First-principles data

Pu₂TlO₆ [P3̄1m, No. 162] | r2SCAN meta-GGA | energy above the convex hull 230 meV/atom | E_coh 5.22 eV/atom | density 9.90 g/cm^3 | formation energy per atom including spin-orbit coupling -2.417 eV/atom
HfKCsS₃ [C2/c, No. 15] | r²SCAN+rVV10 | energy above the convex hull 21 meV/atom | E_coh 4.67 eV/atom | density 4.04 g/cm^3 | formation energy per atom including spin-orbit coupling -1.737 eV/atom
InErSrBr₆ [P3̄1c, No. 163] | r²SCAN+rVV10 (remark: 4f levels left out) | energy above the convex hull 39 meV/atom | density 4.29 g/cm^3
trigonal Fe₃B₇O₁₃F boracite | r²SCAN+U | energy above the convex hull 0.0 meV/atom | density 3.48 g/cm^3